crystal & space group & theory & vacuum work function [eV] \\
\hline
tetragonal Zr5Ga3 (211) surface & I4/mcm, #140 & DFT (r2SCAN) & 3.34 \\